Computed values

Calculations on HfW2NbC4 (Pmm2, #25) with SCAN yield a volume of the unit cell (Z = 1) of 89.43 Å³.

With GFN1-xTB (tight binding), we obtain for InAl2As3 (P3m1) a volume of the unit cell (6 atoms) of 138.8 Å³ and a volume per atom of 23.13 Å³.

Calculations on RhCo7 (Fm-3m, #225) with MACE-MPA-0 (machine-learned potential) yield a conventional cell volume (32 atoms) of 367.2 Å³ and a volume per atom of 11.47 Å³.

Calculations on rock-salt titanium carbide (Fm-3m, #225) with revPBE yield a conventional cell volume of 82.61 Å³ and a number of atoms in the cell of 8.

With DFT-r2SCAN, we obtain for Mn2GeO5 (C2/c) a cell volume (Z = 4) of 382.1 Å³.

Calculations on Na2SnWO6 (R-3, #148) with PET-OMat-S+D3(BJ) (machine-learned potential) yield a unit cell volume (hexagonal axes, 30 atoms) of 358.6 Å³ and a volume per atom of 11.95 Å³.

Calculations on Ta2CSe2 (P3m1) with vdW-DF-cx yield a volume of the conventional unit cell of 84.30 Å³ and a number of formula units Z of 1.

With DFT-r2SCAN, we obtain for La2Ni2Cl (C2/m, #12) a volume of the conventional unit cell of 235.2 Å³, a number of atoms in the cell of 10 and a volume per atom of 23.52 Å³.

Calculations on BaCo2C2 (I4/mmm, #139) with DFT-HSE06 yield a cell volume V (Z = 2) of 131.1 Å³.

Calculations on ordered LiCd0.5Zn0.5F3 (R3, #146) with DFT-PBEsol yield a unit-cell volume (hexagonal axes) of 333.3 Å³ and a number of atoms in the cell of 30.

With DFT-PBEsol, we obtain for ZnCdO4 (P2_1/c, #14) a unit cell volume of 131.9 Å³, a number of formula units Z of 2 and a volume per atom of 10.99 Å³.

With MACE-MPA-0 (machine-learned potential), we obtain for K3TaNb2O9 (Cm) a unit cell volume of 405.3 Å³ and a number of atoms in the cell of 30.

Calculations on Cs4Th2(P2S6)3 (P-1, #2) with r2SCAN+rVV10 yield a unit cell volume (Z = 2) of 1624 Å³.

Calculations on TiSnS2Te2 (P3m1, #156) with rVV10 yield a unit cell volume (Z = 1) of 159.7 Å³ and a volume per atom of 26.61 Å³.

With DFT (LDA), we obtain for CdSc2HfO6 (P-6m2, #187) a volume of the conventional unit cell of 126.3 Å³ and a number of formula units Z of 1.

With GFN1-xTB (tight binding), we obtain for CaF2-type cobalt disilicide a unit cell volume (12 atoms) of 164.1 Å³.

With DFT-PBE, we obtain for face-centered cubic titanium a volume of the conventional unit cell of 69.54 Å³ and a number of atoms in the cell of 4.

With MACE-MPA-0 (machine-learned potential), we obtain for YTiPt6 (P4/mmm, #123) a volume of the unit cell of 132.2 Å³, a number of formula units Z of 1 and a volume per atom of 16.53 Å³.

With DFT-PBEsol, we obtain for NpOSe (P4/nmm, #129) a cell volume of 100.3 Å³, a number of atoms in the cell of 6 and a volume per atom of 16.71 Å³.

Calculations on Ti2GeO5 (P2_1/c, #14) with r2SCAN+U yield a cell volume (Z = 4) of 379.5 Å³ and a volume per atom of 11.86 Å³.

With DFT-r2SCAN, we obtain for Y2MgRh4Si3 (P-4m2) a unit cell volume (10 atoms) of 169.0 Å³.

Calculations on InGaN2 (Pmc2_1, #26) with DFT-PBEsol yield a cell volume of 106.4 Å³, a number of formula units Z of 2 and a volume per atom of 13.29 Å³.

With PET-OMat-S (machine-learned potential), we obtain for Ca3FeO (Pm-3m, #221) a unit cell volume (5 atoms) of 115.7 Å³.

Calculations on R-phase bismuth ferrite with r2SCAN+rVV10 yield a volume of the unit cell (hexagonal axes, Z = 6) of 367.2 Å³.